First-principles data

Crystal & Symmetry & Method & Remark & ΔEf [eV atom⁻¹] & observed \\
\hline
tetragonal SnLi2Na4O5 & I4mm, #107 & DFT-r2SCAN & - & -1.77 & - \\
rhombohedral Al4PdSi & R-3m, #166 & DFT (LDA) & doubtful: it includes the strain energy of another functional's geometry & -0.33 & - \\
orthorhombic Zn9Mg2Sr3 & Immm, #71 & DFT-r2SCAN & - & -0.22 & - \\
orthorhombic Sn2AuNi5 & Amm2, #38 & AM05 & doubtful: it includes the strain energy of another functional's geometry & -0.17 & - \\
cubic Hf3MgO4 & Pm-3m, #221 & WC & - & -2.16 & - \\
TaGe2 & P4/nmm & rSCAN & - & -0.14 & - \\
cubic Cu3Bi4SrO12 & Im-3, #204 & r²SCAN+U & - & -1.25 & - \\
orthorhombic PtSnS2Te2 & Imm2, #44 & mBEEF & doubtful: it includes the strain energy of another functional's geometry & -0.30 & - \\
orthorhombic Mg2SrBa2 & Cmmm, #65 & DFT-r2SCAN & - & -0.01 & - \\
tetragonal Os2YbP2 & I4/mmm, #139 & DFT-r2SCAN & - & -0.81 & - \\
tetragonal Pt2NiW & I4/mmm, #139 & DFT-r2SCAN & - & -0.24 & - \\
monoclinic IrLiCs3O4 & C2/c, #15 & DFT-r2SCAN & - & -1.48 & - \\
monoclinic TaGdO4 & P2/c, #13 & DFT-r2SCAN & - & -3.51 & - \\
tetragonal In5Sc4Y & P4/mmm, #123 & DFT-r2SCAN & - & -0.55 & - \\
monoclinic Zn6S3TeSe2 & C2, #5 & DFT-r2SCAN & - & -0.84 & - \\
MgGeO3 & Pbca & DFT (LDA) & - & -2.45 & MgGeO3 (phase not stated): formation enthalpy = -1208.3 kJ/mol (298 K) \\
In4Al3As2Sb5 & R3m & MACE-MPA-0 (machine-learned potential) & - & -0.16 & - \\
orthorhombic SnAg2SeTe2 & Cmc21, #36 & r²SCAN+D3(BJ) & - & -0.16 & - \\
tetragonal Ru4NbY3 & P4/mmm, #123 & DFT-HSE06 & doubtful: it includes the strain energy of another functional's geometry & -0.48 & - \\
tetragonal Zr2ScMgN4 & I-4m2, #119 & DFT-r2SCAN & - & -1.86 & - \\
rhombohedral Pt4CuS8 & R-3m, #166 & DFT-r2SCAN & - & -0.37 & - \\
tetragonal Sn3PdK & I4mm, #107 & DFT-r2SCAN & - & -0.34 & - \\
hexagonal Ag3Pt & P-6m2, #187 & DFT-r2SCAN & - & -0.03 & - \\
tetragonal ZrSiTe & P4/nmm, #129 & r²SCAN+rVV10 & - & -0.92 & - \\